We ran r2SCAN on VTaO₅ (P4/nmm, tetragonal) and found that its unit cell volume is 184.2 Å³ and its number of formula units Z is 2.
We ran OFR2 on Hf2MoTiN2 (Amm2) and found that its unit cell volume is 162.6 Å³, its number of formula units Z is 2 and its volume per atom is 13.55 Å³.
We ran HISS on Sn₃GeSi₆ (R3m, rhombohedral) and found that its unit cell volume (hexagonal axes) is 722.8 Å³, its number of atoms in the cell is 30 and its volume per atom is 24.09 Å³.
When Cs₂GeTeSe₂ (C2/m, monoclinic) is calculated with r2SCAN, the unit cell volume is 988.6 Å³ and the number of formula units Z is 4.